the RPA on a reaction (on r2SCAN's orbitals) run on thallium bismuth selenide [R-3m] finished: RPA reaction energy for release of solid Se = 0.84 eV per Se atom